DFT results

HSE06 run on ZnBaRaN₂ (P4/mmm), carriers: both finished: minimum vertical separation between the two lowest conduction bands near the CBM (HSE06) = 0.06 eV, minimum direct CB1–CB2 splitting near the CBM (HSE06, up to 5 eV) = 0.06 eV, minimum effective mass of holes over all directions at the HSE06 level = 0.52 m₀, HSE06 hole effective mass along the heaviest direction = 21.27 m₀, HSE06 hole DOS mass = 1.11 m₀, assured hole DOS mass m_dh calculated with the HSE06 hybrid functional = 1.11 m₀
a calculation of masses (PBEsol's bands fitted to HSE06's, with spin-orbit coupling) run on NaCaI3 (R3c), carriers: electrons finished: minimum vertical separation between the two lowest conduction bands near the CBM (HSE06) = 0.34 eV